Computed values

Crystal	Space group	System	Theory	Remark	Result
CrCsP2S3Se4	C2	-	r²SCAN+rVV10	-	Cs 5p orbital occupancy per atom 6.0; band center ε_5p − E_VBM of occupied Cs states -7.69 eV; Cr 3d orbital occupancy per atom 4.7; band center ε_3d − E_VBM of occupied Cr states -1.76 eV; P 3p orbital occupancy per atom 2.9; Se 4p orbital occupancy per atom 4.5
Ni2RhSb	P4/mmm	-	r²SCAN	-	absorption cross section per unit volume of a small sphere in water from 400 to 700 nm 14 μm²/μm³; absorption cross section per unit volume of a small sphere in water from 700 to 1350 nm 2.8 μm²/μm³
V2O5(001) (P21/m) with a Ta2GaC(0001) (P63/mmc) overlayer	-	-	r²SCAN+rVV10	this method failed a lab check: work of separation	interface separation energy 4.00 J/m^2
Al3CuTi6	P21/m	-	r²SCAN	-	nearest-neighbour bond length d(Ti–Cu) 2.64 Å; nearest-neighbour bond length d(Ti–Al) 2.76 Å
GeSc	Cmcm	+4.5% shear strain between [001] and [100]	PET-OMAD-S (machine-learned potential)	-	lowest optical-branch frequency at the BZ center (negative for an imaginary mode) 106.5 cm⁻¹
monoclinic Ga2S3	Cc	-	PBEsol, with the gap widened to HSE06's	-	high-frequency dielectric constant with the band gap corrected to the HSE06 value 5.2; total (electronic + ionic) dielectric constant with the gap shifted to that of HSE06 9.6
a-HfSiO4 covered by crystalline MoN, with 7 O/nm² at the interface	-	-	r²SCAN	a learned potential made the glass; this method failed its lab check	WF_eff 5.829 eV
Ge2IrNb2Rh	Pm	-	r²SCAN	-	elastic stiffness C11 315 GPa; elastic stiffness C12 144 GPa; elastic stiffness C13 132 GPa; elastic stiffness C22 315 GPa; elastic stiffness C23 131 GPa; elastic stiffness C33 328 GPa